DFT results

formula & space group & case & theory & remark & surface energy [J/m²] \\
\hline
cubic InGe₁₄As & F4̄3m & (111)-oriented surface & r2SCAN & - & 0.94 \\
HfInSe2 & R3m & (11-20) surface, 7.2 Å film & SevenNet-l3i5 (machine-learned potential) & - & 0.31 \\
KSr2Ca2N2ClF2 & R3m & (0001) surface & r2SCAN & may be polar & 0.61 \\
rhombohedral Zr₃TiN₄ & R3̄m & (011̄5)-oriented surface & r2SCAN & - & 1.89 \\
K3SiTe3 & C2/m & (010) surface & r2SCAN & - & 0.23 \\
Lu2Sc2SiBiTe2 & C2/m & (201) surface & r2SCAN & - & 0.80 \\
rhombohedral Pb₂O₃ & R3̄ & (011̄8)-oriented surface, outermost layer a half-occupied layer of O, subsurface Pb, a half-occupied layer of O and Pb & r2SCAN & - & 0.41 \\
hexagonal V₂InN & P6₃/mmc & (101̄1)-oriented surface & PBEsol & - & 1.65 \\